With r²SCAN, we obtain for LiSrP (P63/mmc) (at 600 K) a heat-carrier mean free path (median) of 8.8 nm, a median vg of heat-carrying phonons of 3.1 km/s and a κ-weighted median phonon relaxation time of 2.8 ps.
Calculations on conduction electrons in Sr2ZnGe2OS6 (P-42_1m, no. 113) with r2SCAN+SOC yield a S (600 K, doping 1e+18 cm⁻³) of -454 μV/K, a S (600 K, doping 1e+19 cm⁻³) of -265 μV/K, a S (600 K, doping 1e+20 cm⁻³) of -131 μV/K and a S (600 K, doping 1e+21 cm⁻³) of -50 μV/K.
Calculations on HfV2H4 (I41/a) with r²SCAN yield a plasma energy of 3.13 eV, a root-mean-square Fermi velocity of 2.64 ×10⁵ m/s, a ρ0λ product of 14.4 ×10⁻¹⁶ Ω m², a smallest principal plasma frequency of 2.83 eV, a maximum plasma frequency of 3.27 eV and a ρ0λ along the best axis of 13.1 ×10⁻¹⁶ Ω m².
With r²SCAN, we obtain for Na4RuIr3Ge4 (Pm, no. 6) a magnetic moment of 0.00 μ_B/atom.